DFT results

Q: What does r2SCAN give for NbCo2Cu in P4/mmm?
A: The energy above the ground-state hull is 112 meV/atom, the crystal binding energy relative to isolated atoms is 4.90 eV atom⁻¹, the Fermi-level density of states is 0.15 per eV per atom, the unrenormalised electronic heat capacity coefficient is 1.36 mJ/(mol K²) and the density is 9.30 g/cm3.